Calculations on CsK₄GeO₃(NH)(NH₂) (P1, #1) with r2SCAN yield a rigidity modulus of 11 GPa and a modulus of elasticity in tension of 28 GPa.
With r2SCAN, we obtain for MoFe₆Sb₄ (I4/mmm, #139) a rigidity modulus of 21 GPa and a modulus of elasticity in tension of 59 GPa.
With r2SCAN+rVV10, we obtain for MgGa2SnN4 (I-42m) a rigidity modulus of 83 GPa and a modulus of elasticity in tension of 214 GPa.
Calculations on Ta₂Ni₃Rh₃ (Pmmm, #47) with r2SCAN yield a rigidity modulus of 126 GPa, a modulus of elasticity in tension of 327 GPa, a Poisson ratio (ν) of 0.29, a calculated density of 13.2 g/cm³, a bulk modulus of elasticity of 261 GPa and an elastic anisotropy (universal index) of 0.40.
With r2SCAN, we obtain for CuIr2O6 (P321) a rigidity modulus of 107 GPa and a modulus of elasticity in tension of 280 GPa.
Calculations on CaRu4Si2 (Cmmm) with r2SCAN yield a rigidity modulus of 121 GPa, a modulus of elasticity in tension of 296 GPa, a Poisson ratio (ν) of 0.22, a calculated density of 7.59 g/cm³, a bulk modulus of elasticity of 178 GPa and an elastic anisotropy (universal index) of 0.12.
With r2SCAN, we obtain for Sr2GeO4 (P-3m1) a rigidity modulus of 34 GPa and a modulus of elasticity in tension of 88 GPa.
Calculations on SrAu₆Ge₂ (P4/mmm, #123) with r2SCAN yield a rigidity modulus of 20.2 GPa, a modulus of elasticity in tension of 56.5 GPa, a Poisson ratio (ν) of 0.40, a calculated density of 13.2 g/cm³, a bulk modulus of elasticity of 93.9 GPa and an elastic anisotropy (universal index) of 4.1.
With r2SCAN, we obtain for HfTiRu₂ (P4/mmm, #123) a rigidity modulus of 109 GPa, a modulus of elasticity in tension of 280 GPa, a Poisson ratio (ν) of 0.28, a calculated density of 11.4 g/cm³, a bulk modulus of elasticity of 217 GPa and an elastic anisotropy (universal index) of 0.41.
Calculations on PdGeTe₄ (P2/m, #10) with r2SCAN+rVV10 yield a rigidity modulus of 27.7 GPa, a modulus of elasticity in tension of 72.7 GPa, a Poisson ratio (ν) of 0.31, a calculated density of 7.47 g/cm³, a bulk modulus of elasticity of 64.8 GPa and an elastic anisotropy (universal index) of 1.3.
Calculations on Ba₂PI (R3̄m, #166) with r2SCAN+rVV10 yield a rigidity modulus of 16.4 GPa, a modulus of elasticity in tension of 41.6 GPa, a Poisson ratio (ν) of 0.27, a calculated density of 4.50 g/cm³, a bulk modulus of elasticity of 29.5 GPa and an elastic anisotropy (universal index) of 0.90. Experimentally, it has a density of 4.48 g/cm³ (anti-α-NaFeO2 type).
With r2SCAN, we obtain for NaLaSn₂(P₂S₆)₂ (P1, #1) a rigidity modulus of 14 GPa and a modulus of elasticity in tension of 34 GPa.
With r2SCAN, we obtain for Nb4BBi2 (I4/m) a rigidity modulus of 69.4 GPa, a modulus of elasticity in tension of 172 GPa, a Poisson ratio (ν) of 0.24, a calculated density of 9.92 g/cm³, a bulk modulus of elasticity of 107 GPa and an elastic anisotropy (universal index) of 0.19.
With r2SCAN, we obtain for bikitaite (LiAlSi₂O₆·H₂O) (P1, #1) a rigidity modulus of 37.0 GPa, a modulus of elasticity in tension of 91.5 GPa, a Poisson ratio (ν) of 0.24, a calculated density of 2.30 g/cm³, a bulk modulus of elasticity of 56.8 GPa and an elastic anisotropy (universal index) of 0.41. Measurements on it find a density of 2.28 g/cm³ (bikitaite, calculated from X-ray cell).
With r2SCAN, we obtain for Ca2YIn9 (P4/mmm) a rigidity modulus of 26.3 GPa, a modulus of elasticity in tension of 66.7 GPa, a Poisson ratio (ν) of 0.27, a calculated density of 6.59 g/cm³, a bulk modulus of elasticity of 47.4 GPa and an elastic anisotropy (universal index) of 0.08.
With r2SCAN, we obtain for Ba₅Al₅Sn (P6̄m2, #187) a rigidity modulus of 20.0 GPa, a modulus of elasticity in tension of 49.5 GPa, a Poisson ratio (ν) of 0.24, a calculated density of 4.36 g/cm³, a bulk modulus of elasticity of 31.6 GPa and an elastic anisotropy (universal index) of 0.07.
With r2SCAN, we obtain for Mn₃CuAl₂Ge₂ (P4̄m2, #115) a rigidity modulus of 68 GPa and a modulus of elasticity in tension of 167 GPa.
Calculations on Mg₂Fe₂O₅ (P3̄m1, #164) with r2SCAN yield a rigidity modulus of 50 GPa and a modulus of elasticity in tension of 127 GPa.
With r2SCAN, we obtain for Y₂Fe₂Rh₂IrB₄ (Fmmm, #69) a rigidity modulus of 108 GPa, a modulus of elasticity in tension of 276 GPa, a Poisson ratio (ν) of 0.28, a calculated density of 8.74 g/cm³, a bulk modulus of elasticity of 207 GPa and an elastic anisotropy (universal index) of 0.04.
With r2SCAN+rVV10, we obtain for GaB₃As₄ (I4̄2m, #121) a rigidity modulus of 100 GPa and a modulus of elasticity in tension of 235 GPa.
With r2SCAN+rVV10, we obtain for Fr₂AgScBr₆ (Fm3̄m, #225) a rigidity modulus of 12.5 GPa, a modulus of elasticity in tension of 32.8 GPa, a Poisson ratio (ν) of 0.31, a calculated density of 5.44 g/cm³, a bulk modulus of elasticity of 29.6 GPa and an elastic anisotropy (universal index) of 0.01.
Calculations on La₅CuZn₄ (P4/mmm, #123) with r2SCAN yield a rigidity modulus of 24.9 GPa, a modulus of elasticity in tension of 64.3 GPa, a Poisson ratio (ν) of 0.29, a calculated density of 6.51 g/cm³, a bulk modulus of elasticity of 50.7 GPa and an elastic anisotropy (universal index) of 0.51.
With r2SCAN, we obtain for Ca2YBiO6 (R-3) a rigidity modulus of 67.8 GPa, a modulus of elasticity in tension of 172 GPa, a Poisson ratio (ν) of 0.27, a calculated density of 5.51 g/cm³, a bulk modulus of elasticity of 121 GPa and an elastic anisotropy (universal index) of 0.17.
With r2SCAN, we obtain for RbB₆ (rubidium hexaboride) (Pm3̄m, #221) a rigidity modulus of 119 GPa and a modulus of elasticity in tension of 277 GPa.